| Compound | Functional | Remark | Result |
|---|---|---|---|
| CdS0.375Se0.625/In0.8125Al0.1875As heterojunction (substrate: InAs(110)) | HSE06 + spin-orbit coupling | this method failed a lab check: barrier for electrons | conduction-band edge of In0.8125Al0.1875As above that of CdS0.375Se0.625 -0.076 eV |
| In0.1875Al0.125Ga0.6875As0.6875P0.3125/In0.4375Ga0.5625As0.8125P0.1875 heterojunction (substrate: GaAs(001)) | HSE06 + spin-orbit coupling | - | conduction-band edge of In0.4375Ga0.5625As0.8125P0.1875 above that of In0.1875Al0.125Ga0.6875As0.6875P0.3125 -0.354 eV; valence-band edge of In0.1875Al0.125Ga0.6875As0.6875P0.3125 above that of In0.4375Ga0.5625As0.8125P0.1875 -0.248 eV; calculated band gap of In0.1875Al0.125Ga0.6875As0.6875P0.3125 1.59 eV; calculated band gap of In0.4375Ga0.5625As0.8125P0.1875 0.985 eV |
| LaGa0.5Lu0.5O3/Sr0.5Pb0.5TiO3 heterojunction (substrate: NdScO3(001)) | a dielectric-dependent hybrid + spin-orbit coupling | this method failed a lab check: barrier for electrons | conduction-band edge of Sr0.5Pb0.5TiO3 above that of LaGa0.5Lu0.5O3 -3.261 eV |
| NaTaO3/BaTiO3 heterojunction (substrate: NaTaO3(001)) | a dielectric-dependent hybrid + spin-orbit coupling | this method failed a lab check: barrier for electrons | conduction-band edge of BaTiO3 above that of NaTaO3 -0.552 eV |